First-principles data

With r2SCAN+U, we obtain for BiMnVO5 in P-1, no. 2 a volume of the unit cell (Z = 2) of 226.1 Å³ and a volume per atom of 14.13 Å³.